First-principles data

TiNbC in P3m1 was studied in r²SCAN+SOC, where its formation enthalpy equals -0.67 eV/atom.

Within HSEsol, KAuSe2 in P4/mbm is found to have a theoretical smallest direct gap of 1.97 eV, a crystallographic density D_x of 6.02 g/cc and an energy above the convex hull of competing phases of -40 meV atom⁻¹.

orthorhombic MgSiN2 in Pna21 (+6.75% shear strain between [010] and [001]) was studied in PET-OMat-S (machine-learned potential), where its strain energy per atom equals 19.04 meV atom⁻¹ and its τ_shear equals 8.243 GPa.

PbTi2O5 in Ima2 was studied in r²SCAN, where its crystallographic density D_x equals 6.14 g/cc, its energy above the convex hull of competing phases equals 81 meV atom⁻¹ and its atomisation energy per atom equals 6.06 eV/atom.

Within r²SCAN, Pt3GaTe2 in P6_3/mmc is found to have a mean atomic volume of 21.4 Å³ per atom.

Within GGA-PBE, anti-CdI2-type Ti2O in P-3m1 is found to have a mean atomic volume of 12.4 Å³ per atom.

alpha-BiF3 (compare: structure) was studied in LDA against the same structure, where its E − E_ref (LDA, ref: lower-energy structure in the trial report) equals 192 meV atom⁻¹.

Within r²SCAN+rVV10, BaSeF in Cmce is found to have a crystallographic density D_x of 5.18 g/cc, an energy above the convex hull of competing phases of 26 meV atom⁻¹ and an atomisation energy per atom of 4.86 eV/atom.

Within r²SCAN, interstitial B (B(i)) in CaPd3 in P-4m2 is found to have a binding energy of an extra boron atom to the host lattice of 0.43 eV, a change in cell volume induced by one extra boron atom of 10.1 Å^3 and a change in total magnetic moment of the cell on adding one B atom of 0.00 μ_B.

LiAl2NbO6 in R3 was studied in HSE06, where its theoretical band gap equals 5.31 eV.

Within PBEsol with the coupling to phonons, SrPt3As in P4mm is found to have a linear specific heat coefficient of 18.45 mJ/(mol K²).

MnFeF4 in Pm was studied in r²SCAN+U (remark: the magnetic order is undecided), where its largest atomic magnetic moment equals 4.29 μ_B, its saturation magnetisation μ_0M_s equals 0.80 T and its min(E_non-FM) − E_FM equals -9.9 meV per magnetic atom.

Within GGA-PBEsol, PtRh in I41/amd is found to have a ρ(300 K) of 7.6 μΩ cm.

In experiments on Cs3PO4 (Pnma), the formation enthalpy is -1909 kJ/mol (298 K). Within GGA-PBEsol, Cs3PO4 in Imm2 is found to have a formation enthalpy of -2.19 eV/atom.

Within GGA-PBEsol, Li2Ga3 in P4/mbm (wavelength: 300, thickness: 10) is found to have a CIELAB yellow-blue coordinate b* of -1, a CIELAB chroma of 1, a flat-surface solar absorptance of 17 %, a visible light transmittance of a film 10 nm thick of 18 %, a spectral width of the hyperbolic region of 0.00 eV and a reflectance difference between polarizations at 300 nm of 56 points.

Cr2F5 in C2/m was studied in r²SCAN+U, where its crystallographic density D_x equals 3.31 g/cc and its energy above the convex hull of competing phases equals 48 meV atom⁻¹.